Calculated properties

Q: What does DFT (r2SCAN) give for rhombohedral IrNi3Mg2 in R-3m, rhombohedral?
A: The plasma frequency is 4.07 eV, the root mean square (RMS) electron velocity on the Fermi surface is 3.38 ×10⁵ m/s, the interconnect figure of merit ρλ is 11.1 ×10⁻¹⁶ Ω m², the ħω_p,min is 3.78 eV, the maximum Drude plasma frequency is 4.59 eV and the figure of merit ρλ along the optimal transport axis is 9.18 ×10⁻¹⁶ Ω m².

Q: What does DFT (r2SCAN) give for hexagonal AlMn3Zr2 in P63/mmc, hexagonal?
A: The plasma frequency is 1.95 eV, the root mean square (RMS) electron velocity on the Fermi surface is 1.94 ×10⁵ m/s, the interconnect figure of merit ρλ is 26.7 ×10⁻¹⁶ Ω m², the ħω_p,min is 1.90 eV, the maximum Drude plasma frequency is 2.05 eV and the figure of merit ρλ along the optimal transport axis is 22.7 ×10⁻¹⁶ Ω m².

Q: What does DFT (r2SCAN) give for hexagonal Cu3Ba in P63/mmc, hexagonal?
A: The plasma frequency is 3.88 eV, the root mean square (RMS) electron velocity on the Fermi surface is 4.93 ×10⁵ m/s, the interconnect figure of merit ρλ is 19.5 ×10⁻¹⁶ Ω m², the ħω_p,min is 2.33 eV, the maximum Drude plasma frequency is 4.46 eV and the figure of merit ρλ along the optimal transport axis is 15.7 ×10⁻¹⁶ Ω m².

Q: What does DFT (r2SCAN) give for Ag2Zn8Al3 in P2/m?
A: The plasma frequency is 6.36 eV, the root mean square (RMS) electron velocity on the Fermi surface is 10.6 ×10⁵ m/s, the interconnect figure of merit ρλ is 13.7 ×10⁻¹⁶ Ω m², the ħω_p,min is 5.12 eV, the maximum Drude plasma frequency is 7.08 eV and the figure of merit ρλ along the optimal transport axis is 11.4 ×10⁻¹⁶ Ω m².

Q: What does DFT (r2SCAN) give for orthorhombic Cu5Si in Cmmm, orthorhombic?
A: The plasma frequency is 7.77 eV, the root mean square (RMS) electron velocity on the Fermi surface is 9.63 ×10⁵ m/s, the interconnect figure of merit ρλ is 8.06 ×10⁻¹⁶ Ω m², the ħω_p,min is 7.41 eV, the maximum Drude plasma frequency is 8.23 eV and the figure of merit ρλ along the optimal transport axis is 7.20 ×10⁻¹⁶ Ω m².

Task: estimate the DFT (r2SCAN) result for orthorhombic In3Ca2Ge2 in Cmmm, orthorhombic.
Answer: plasma frequency 5.45 eV, root mean square (RMS) electron velocity on the Fermi surface 8.72 ×10⁵ m/s, interconnect figure of merit ρλ 15.2 ×10⁻¹⁶ Ω m², ħω_p,min 4.89 eV, maximum Drude plasma frequency 6.05 eV and figure of merit ρλ along the optimal transport axis 13.0 ×10⁻¹⁶ Ω m²

Q: What does DFT (r2SCAN) give for Cu14ZnAl in Amm2?
A: The plasma frequency is 7.31 eV, the root mean square (RMS) electron velocity on the Fermi surface is 8.98 ×10⁵ m/s, the interconnect figure of merit ρλ is 8.89 ×10⁻¹⁶ Ω m², the ħω_p,min is 7.26 eV, the maximum Drude plasma frequency is 7.38 eV and the figure of merit ρλ along the optimal transport axis is 8.64 ×10⁻¹⁶ Ω m².

Q: What does DFT (r2SCAN) give for tetragonal Hg19Cs5 in I4/m, tetragonal?
A: The plasma frequency is 2.21 eV, the root mean square (RMS) electron velocity on the Fermi surface is 4.13 ×10⁵ m/s, the interconnect figure of merit ρλ is 45.7 ×10⁻¹⁶ Ω m², the ħω_p,min is 1.56 eV, the maximum Drude plasma frequency is 2.47 eV and the figure of merit ρλ along the optimal transport axis is 38.6 ×10⁻¹⁶ Ω m².

Task: estimate the DFT (r2SCAN) result for tetragonal Ag4LaBa3 in P4/mmm, tetragonal.
Answer: plasma frequency 3.70 eV, root mean square (RMS) electron velocity on the Fermi surface 4.15 ×10⁵ m/s, interconnect figure of merit ρλ 15.9 ×10⁻¹⁶ Ω m², ħω_p,min 3.59 eV, maximum Drude plasma frequency 3.75 eV and figure of merit ρλ along the optimal transport axis 14.8 ×10⁻¹⁶ Ω m²

Task: estimate the DFT (r2SCAN) result for hexagonal IrRuMg4Ge2 in P-6m2, hexagonal.
Answer: plasma frequency 4.98 eV, root mean square (RMS) electron velocity on the Fermi surface 5.51 ×10⁵ m/s, interconnect figure of merit ρλ 13.2 ×10⁻¹⁶ Ω m², ħω_p,min 2.36 eV, maximum Drude plasma frequency 5.87 eV and figure of merit ρλ along the optimal transport axis 10.6 ×10⁻¹⁶ Ω m²

Task: estimate the DFT (r2SCAN) result for hexagonal AuNb4C2S in P-6m2, hexagonal.
Answer: plasma frequency 3.68 eV, root mean square (RMS) electron velocity on the Fermi surface 4.52 ×10⁵ m/s, interconnect figure of merit ρλ 17.7 ×10⁻¹⁶ Ω m², ħω_p,min 2.76 eV, maximum Drude plasma frequency 4.06 eV and figure of merit ρλ along the optimal transport axis 14.7 ×10⁻¹⁶ Ω m²

Task: estimate the DFT (r2SCAN) result for cubic Fe2VTi in Fm-3m, cubic.
Answer: plasma frequency 5.33 eV, root mean square (RMS) electron velocity on the Fermi surface 4.67 ×10⁵ m/s, interconnect figure of merit ρλ 8.74 ×10⁻¹⁶ Ω m² and transport spin polarisation 49 %

Q: What does r²SCAN+U give for cubic Mn7CdO12?
A: The plasma frequency is 2.83 eV, the root mean square (RMS) electron velocity on the Fermi surface is 5.05 ×10⁵ m/s, the interconnect figure of merit ρλ is 31.2 ×10⁻¹⁶ Ω m² and the transport spin polarisation is 100 %.

Task: estimate the DFT (r2SCAN) result for MgPdSn2 in Cmcm.
Answer: plasma frequency 5.31 eV, root mean square (RMS) electron velocity on the Fermi surface 8.31 ×10⁵ m/s, interconnect figure of merit ρλ 15.5 ×10⁻¹⁶ Ω m², ħω_p,min 5.11 eV, maximum Drude plasma frequency 5.63 eV and figure of merit ρλ along the optimal transport axis 13.4 ×10⁻¹⁶ Ω m²

Task: estimate the DFT (r2SCAN) result for tetragonal Al2GaSc9 in P4/mmm, tetragonal.
Answer: plasma frequency 2.72 eV, root mean square (RMS) electron velocity on the Fermi surface 2.96 ×10⁵ m/s, interconnect figure of merit ρλ 21.7 ×10⁻¹⁶ Ω m², ħω_p,min 2.56 eV, maximum Drude plasma frequency 2.79 eV and figure of merit ρλ along the optimal transport axis 20.7 ×10⁻¹⁶ Ω m²

Q: What does DFT (r2SCAN) give for orthorhombic Ni6GeB2 in Immm, orthorhombic?
A: The plasma frequency is 2.94 eV, the root mean square (RMS) electron velocity on the Fermi surface is 2.35 ×10⁵ m/s, the interconnect figure of merit ρλ is 15.0 ×10⁻¹⁶ Ω m², the ħω_p,min is 2.81 eV, the maximum Drude plasma frequency is 3.05 eV and the figure of merit ρλ along the optimal transport axis is 14.3 ×10⁻¹⁶ Ω m².

Task: estimate the DFT (r2SCAN) result for orthorhombic RuWV6 in Amm2, orthorhombic.
Answer: plasma frequency 5.50 eV, root mean square (RMS) electron velocity on the Fermi surface 3.93 ×10⁵ m/s, interconnect figure of merit ρλ 7.28 ×10⁻¹⁶ Ω m², ħω_p,min 4.99 eV, maximum Drude plasma frequency 6.30 eV and figure of merit ρλ along the optimal transport axis 5.83 ×10⁻¹⁶ Ω m²

Q: What does r²SCAN+rVV10 give for tetragonal PtSrSb in I41md, tetragonal?
A: The plasma frequency is 3.66 eV, the root mean square (RMS) electron velocity on the Fermi surface is 6.25 ×10⁵ m/s, the interconnect figure of merit ρλ is 23.2 ×10⁻¹⁶ Ω m², the ħω_p,min is 3.37 eV, the maximum Drude plasma frequency is 3.80 eV and the figure of merit ρλ along the optimal transport axis is 20.8 ×10⁻¹⁶ Ω m².

Task: estimate the DFT (r2SCAN) result for hexagonal BiZrHfAs in P-6m2, hexagonal.
Answer: plasma frequency 2.29 eV, root mean square (RMS) electron velocity on the Fermi surface 4.15 ×10⁵ m/s, interconnect figure of merit ρλ 43.0 ×10⁻¹⁶ Ω m², ħω_p,min 2.00 eV, maximum Drude plasma frequency 2.42 eV and figure of merit ρλ along the optimal transport axis 38.3 ×10⁻¹⁶ Ω m²

Task: estimate the DFT (r2SCAN) result for cubic RhScSr2O6 in Fm-3m, cubic.
Answer: plasma frequency 2.07 eV, root mean square (RMS) electron velocity on the Fermi surface 2.63 ×10⁵ m/s, interconnect figure of merit ρλ 32.5 ×10⁻¹⁶ Ω m² and transport spin polarisation -100 %

Task: estimate the DFT (r2SCAN) result for hexagonal Sn3PdRu2Mg3 in P-62m, hexagonal.
Answer: plasma frequency 3.63 eV, root mean square (RMS) electron velocity on the Fermi surface 4.70 ×10⁵ m/s, interconnect figure of merit ρλ 18.6 ×10⁻¹⁶ Ω m², ħω_p,min 3.26 eV, maximum Drude plasma frequency 3.79 eV and figure of merit ρλ along the optimal transport axis 17.9 ×10⁻¹⁶ Ω m²

Task: estimate the DFT (r2SCAN) result for tetragonal PdRuSc4 in P4/mmm, tetragonal.
Answer: plasma frequency 2.81 eV, root mean square (RMS) electron velocity on the Fermi surface 2.82 ×10⁵ m/s, interconnect figure of merit ρλ 21.0 ×10⁻¹⁶ Ω m², ħω_p,min 1.45 eV, maximum Drude plasma frequency 3.28 eV and figure of merit ρλ along the optimal transport axis 15.8 ×10⁻¹⁶ Ω m²

Q: What does DFT (r2SCAN) give for Nb4GaAlC2 in P-6m2?
A: The plasma frequency is 4.58 eV, the root mean square (RMS) electron velocity on the Fermi surface is 5.25 ×10⁵ m/s, the interconnect figure of merit ρλ is 13.6 ×10⁻¹⁶ Ω m², the ħω_p,min is 2.41 eV, the maximum Drude plasma frequency is 5.34 eV and the figure of merit ρλ along the optimal transport axis is 10.2 ×10⁻¹⁶ Ω m².

Task: estimate the DFT (r2SCAN) result for orthorhombic IrSc3O in Cmcm, orthorhombic.
Answer: plasma frequency 2.37 eV, root mean square (RMS) electron velocity on the Fermi surface 2.28 ×10⁵ m/s, interconnect figure of merit ρλ 21.6 ×10⁻¹⁶ Ω m², ħω_p,min 1.87 eV, maximum Drude plasma frequency 2.66 eV and figure of merit ρλ along the optimal transport axis 17.3 ×10⁻¹⁶ Ω m²